Simulation summary

Task: estimate the r²SCAN+rVV10 result for Bi(0001) on Mo2N(001) (anti-anatase structure).
Answer: work of separation W_sep 1.21 J/m2, equilibrium wetting angle θ_eq 0 ° and film–substrate separation 2.44 Å

Q: What does r²SCAN+rVV10 give for hexagonal VP (10-10) on a cubic Ca (100) substrate?
A: The work of separation W_sep is 1.72 J/m2, the minimum atom–atom distance between film and substrate is 2.75 Å and the junction contact potential is 2.06 eV.

Task: estimate the r²SCAN+rVV10 result for bcc Na (110) on a rhombohedral Zr3O (0001) substrate.
Answer: work of separation W_sep 1.35 J/m2, minimum atom–atom distance between film and substrate 3.38 Å and junction contact potential -1.38 eV

Task: estimate the r²SCAN+rVV10 result for Pm-3m BaZrO3(100) on C2/m Ga2O3(100).
Answer: work of separation W_sep 1.85 J/m2, minimum atom–atom distance between film and substrate 2.02 Å and interfacial dipole energy -1.43 eV

Task: estimate the r²SCAN+rVV10 result for the Au (111)–Si-terminated Ti3SiC2 (0001) (312 MAX type) interface.
Answer: work of separation W_sep 2.76 J/m2, W_adh (upper limit 2 × metal surface energy) 2.45 J/m2, equilibrium wetting angle θ_eq 0 ° and film–substrate separation 2.00 Å

Q: What does r²SCAN+rVV10 give for R32 Ni3Se2(10-11) on P21/c MoO2(010)?
A: The work of separation W_sep is 0.604 J/m2, the minimum atom–atom distance between film and substrate is 1.94 Å and the junction contact potential is -1.45 eV.

Q: What does r²SCAN+rVV10 give for hexagonal C (0001) on a cubic BeSe (111)A substrate, lattice match 2 (remark: this method failed a lab check: work of separation)?
A: The work of separation W_sep is 0.358 J/m2.

Q: What does r²SCAN+rVV10 give for ferroelectric orthorhombic HfO2 (110) on a brownmillerite-type Ca2Al2O5 (010) substrate?
A: The work of separation W_sep is 2.29 J/m2, the minimum atom–atom distance between film and substrate is 1.80 Å and the interfacial dipole energy is -0.47 eV.

Task: estimate the r²SCAN+rVV10 result for tetragonal HgCdTe2 (112) [zincblende (110)] on a hexagonal BaAgSb (10-12) substrate.
Answer: work of separation W_sep 0.86 J/m2, minimum atom–atom distance between film and substrate 2.63 Å and interfacial dipole energy 1.09 eV

Task: estimate the r²SCAN+rVV10 result for hexagonal GaN (10-10) on an orthorhombic K2PtS2 (011) substrate.
Answer: work of separation W_sep 0.671 J/m2, minimum atom–atom distance between film and substrate 2.54 Å and interfacial dipole energy 2.38 eV

Task: estimate the r²SCAN+rVV10 result for F-43m InP(110) on F-43m TiCoSb(110).
Answer: work of separation W_sep 2.41 J/m2, minimum atom–atom distance between film and substrate 2.20 Å and interfacial dipole energy 0.151 eV

Task: estimate the r²SCAN+rVV10 result for P42/mnm MgF2(100) on P4/nmm BaHfN2(001), fit 2.
Answer: work of separation W_sep 0.290 J/m2, minimum atom–atom distance between film and substrate 3.07 Å and interfacial dipole energy 0.448 eV

Task: estimate the r²SCAN+rVV10 result for tetragonal CdSnP2 (101) on a chalcopyrite CuBS2 (101) substrate, lattice match 2.
Answer: work of separation W_sep 1.00 J/m2, minimum atom–atom distance between film and substrate 2.20 Å and interfacial dipole energy -0.102 eV

Q: What does r²SCAN+rVV10 give for orthorhombic Pd3B (001) on an α-CdP2 (100) substrate (remark: this method failed a lab check: work of separation)?
A: The work of separation W_sep is 1.75 J/m2.

Task: estimate the r²SCAN+rVV10 result for fcc Al (100) on a tetragonal Cu2HgSiTe4 (001) substrate (remark: this method failed a lab check: work of separation).
Answer: work of separation W_sep 0.964 J/m2

Task: estimate the r²SCAN+rVV10 result for tetragonal TaO2 (100) on a cubic HfO2 (110) substrate (remark: this method failed a lab check: work of separation).
Answer: work of separation W_sep 1.98 J/m2

Q: What does r²SCAN+rVV10 give for tetragonal MgF2 (100) on a tetragonal XeF2 (110) substrate?
A: The work of separation W_sep is 0.313 J/m2, the minimum atom–atom distance between film and substrate is 2.11 Å and the interfacial dipole energy is 1.62 eV.

Q: What does r²SCAN+rVV10 give for α-CdP2 (100) on a perovskite GdGaO3 (100) substrate?
A: The work of separation W_sep is 1.05 J/m2, the minimum atom–atom distance between film and substrate is 2.27 Å and the interfacial dipole energy is 0.306 eV.

Task: estimate the r²SCAN+rVV10 result for hexagonal ZnO (10-10) on a wurtz-stannite Cu2HgSiSe4 (110) substrate.
Answer: work of separation W_sep 0.522 J/m2, minimum atom–atom distance between film and substrate 2.02 Å and interfacial dipole energy 0.248 eV

Task: estimate the r²SCAN+rVV10 result for the Cr (110)–N-terminated TaN (0001) (tungsten carbide structure) interface.
Answer: work of separation W_sep 5.60 J/m2, W_adh (upper limit 2 × metal surface energy) 5.60 J/m2, equilibrium wetting angle θ_eq 38 ° and film–substrate separation 1.34 Å

Q: What does r²SCAN+rVV10 give for fcc Ni (111) on a tetragonal WSi2 (101) substrate?
A: The work of separation W_sep is 4.32 J/m2, the minimum atom–atom distance between film and substrate is 2.14 Å and the junction contact potential is -0.12 eV.

Task: estimate the r²SCAN+rVV10 result for Fd-3m LiGa(110) on Fddd Sc2Te3(001) (remark: this method failed a lab check: work of separation).
Answer: work of separation W_sep 0.856 J/m2

Task: estimate the r²SCAN+rVV10 result for orthorhombic Sc2Te3 (001) on a tetragonal BiOBr (001) substrate.
Answer: work of separation W_sep 0.24 J/m2 and minimum atom–atom distance between film and substrate 3.43 Å

Task: estimate the r²SCAN+rVV10 result for P42/mnm SnO2(110) on Pm-3m CsPbF3(110), fit 2.
Answer: work of separation W_sep 1.26 J/m2, minimum atom–atom distance between film and substrate 2.02 Å and interfacial dipole energy 1.82 eV

Task: estimate the r²SCAN+rVV10 result for orthorhombic Ru2Si (001) on a hexagonal Ru (10-10) substrate.
Answer: work of separation W_sep 4.61 J/m2, minimum atom–atom distance between film and substrate 2.32 Å and junction contact potential -0.126 eV

Q: What does r²SCAN+rVV10 give for hexagonal AuSn (10-11) on a half-Heusler LiZnP (110) substrate (remark: this method failed a lab check: work of separation)?
A: The work of separation W_sep is 0.972 J/m2.

Task: estimate the r²SCAN+rVV10 result for the TiAl (101)–ZrO2 (101) (tetragonal zirconia structure) interface (remark: this method failed a lab check: a work of adhesion's change between two substrates).
Answer: work of separation W_sep 1.68 J/m2, W_adh (upper limit 2 × metal surface energy) 1.68 J/m2 and equilibrium wetting angle θ_eq 100 °

Task: estimate the r²SCAN+rVV10 result for I4/mmm ZrH2(101) on P63/mmc Nd(0001).
Answer: work of separation W_sep 1.91 J/m2, minimum atom–atom distance between film and substrate 2.36 Å and junction contact potential 0.470 eV

Q: What does r²SCAN+rVV10 give for cubic BaO (100) on a TiO2 (112) (I41/amd) substrate?
A: The work of separation W_sep is 0.63 J/m2, the minimum atom–atom distance between film and substrate is 2.79 Å and the interfacial dipole energy is -1.91 eV.

Q: What does r²SCAN+rVV10 give for cubic CdF2 (111) on a β-ZrMo2O8 (20-1) substrate?
A: The work of separation W_sep is 1.45 J/m2, the minimum atom–atom distance between film and substrate is 2.03 Å and the interfacial dipole energy is -1.12 eV.

Q: What does r²SCAN+rVV10 give for the Nb (110)–PtCoO2 (11−20) (delafossite type) interface (remark: this method failed its lab check)?
A: The work of separation W_sep is 4.28 J/m2, the W_adh (upper limit 2 × metal surface energy) is 4.28 J/m2 and the equilibrium wetting angle θ_eq is 43 °.

Q: What does r²SCAN+rVV10 give for cubic ZnSe (110) on an orthorhombic Sr3P4 (110) substrate, lattice match 2?
A: The work of separation W_sep is 0.684 J/m2, the minimum atom–atom distance between film and substrate is 2.32 Å and the interfacial dipole energy is 1.01 eV.